First-principles data

- Zr3Ta2C5 (R-3m): r2SCAN perceptual lightness L* 62, redness (a*) -3, yellowness (b*) -9, C* 10
- RhAu2Zn (P4/mmm): r2SCAN perceptual lightness L* 77, redness (a*) 1, yellowness (b*) 0.00, C* 1
- A15 iron (Pm-3n): r2SCAN perceptual lightness L* 81, redness (a*) -3, yellowness (b*) 5, C* 6
- Pt3InB (R-3m): r2SCAN perceptual lightness L* 78, redness (a*) 2, yellowness (b*) -3, C* 3
- Sc4TiPt5 (P4/mmm): r2SCAN perceptual lightness L* 76, redness (a*) 2, yellowness (b*) 38, C* 38
- La3Ni4Cu2 (C2/m): r2SCAN perceptual lightness L* 81, redness (a*) 0.00, yellowness (b*) 1, C* 1
- Sr2Rh2As2N (C2/m): r2SCAN perceptual lightness L* 73, redness (a*) 1, yellowness (b*) 4, C* 5
- TaRhAu2 (I-4m2): r2SCAN perceptual lightness L* 78, redness (a*) -3, yellowness (b*) 2, C* 3
- NiRhSi (Pnma): r2SCAN perceptual lightness L* 76, redness (a*) 1, yellowness (b*) 7, C* 7
- CaNiZn11 (C2/m): r2SCAN perceptual lightness L* 85, redness (a*) -2, yellowness (b*) 0.00, C* 2
- Ca2Rh4Ga3Sn (P-4m2): r2SCAN perceptual lightness L* 82, redness (a*) -2, yellowness (b*) 4, C* 4
- CaAg2Au4Al (R-3m): r2SCAN perceptual lightness L* 90, redness (a*) -2, yellowness (b*) 5, C* 5